According to the Bethe-Salpeter equation (on r2SCAN's bands, from G0W0's gap), RbSnVO4 [P3, no. 143] (gap: G0W0) has a calculated energy of the lowest optically active exciton (with Eg from G0W0) of 4.07 eV.
According to the Bethe-Salpeter equation (on r2SCAN's bands, from G0W0's gap), GaAl(BO3)2 [R-3] (gap: G0W0) has a calculated energy of the lowest optically active exciton (with Eg from G0W0) of 7.56 eV.
At the the Bethe-Salpeter equation (on r2SCAN's bands, from G0W0's gap) level, K2Ge3O7 [C2/c, no. 15] (gap: G0W0) shows a calculated energy of the lowest optically active exciton (with Eg from G0W0) of 4.76 eV.
At the the Bethe-Salpeter equation (on r2SCAN's bands, from G0W0's gap) level, Zn2(Se2O4)(SeO3) [Cm, no. 8] (gap: G0W0) shows a calculated energy of the lowest optically active exciton (with Eg from G0W0) of 4.05 eV.
According to the Bethe-Salpeter equation (on r2SCAN's bands, from G0W0's gap), P4O7S [Pmc21] (gap: G0W0) has a calculated energy of the lowest optically active exciton (with Eg from G0W0) of 5.39 eV.
At the the Bethe-Salpeter equation (on r2SCAN's bands, from G0W0's gap) level, VSbO4 [Cc, no. 9] (gap: G0W0) shows a calculated energy of the lowest optically active exciton (with Eg from G0W0) of 2.78 eV.
At the the Bethe-Salpeter equation (on r2SCAN's bands, from G0W0's gap) level, YSn4O(PO4)3 [P63, no. 173] (gap: G0W0) shows a calculated energy of the lowest optically active exciton (with Eg from G0W0) of 4.72 eV.
According to the Bethe-Salpeter equation (on r2SCAN's bands, from G0W0's gap), CsCl·3H2O [P-6, no. 174] (gap: G0W0) has a calculated energy of the lowest optically active exciton (with Eg from G0W0) of 7.21 eV.